NiIr2 (Immm), (110) facet, 13.0 Å film by HISS -> calculated band gap 0.00 eV